Calculations on Mg3NbAu4 (P4/mmm) (+2% biaxial strain in the (001) plane) with PBEsol yield an energy relative to the unstrained cell of 3.868 meV/atom and a mean in-plane stress, positive in tension of 1.445 GPa.